## Mg8O (F-43m)
r2SCAN+rVV10 results
unit cell volume: 755.3 Å³
number of atoms in the cell: 36
volume per atom: 20.98 Å³

## Bi2Se (P-3m1)
vdW-DF3-opt1 results
cell volume V (Z = 3): 279.2 Å³
volume per atom: 31.03 Å³

## Si2P2O (Cmc21)
PET-OMAD-S (machine-learned potential) results
unit cell volume (20 atoms): 363.1 Å³

## beta-ZrMo2O8
r2SCANh results
unit cell volume: 570.7 Å³
number of formula units Z: 4

## In2Al5As4P3 (R3m)
DFT (r2SCAN) results
unit-cell volume (hexagonal axes, 42 atoms): 979.0 Å³

## Pt2In3 (P-3m1)
AM05 results
unit cell volume: 99.48 Å³
number of formula units Z: 1

## Rh8Ge (I4/mmm)
CHGNet 0.3.0 (machine-learned potential) results
cell volume V: 258.3 Å³
number of formula units Z: 2

## YSc2Al3N6 (Cm)
r2SCAN+rVV10 results
unit-cell volume: 261.0 Å³
number of atoms in the cell: 24
volume per atom: 10.88 Å³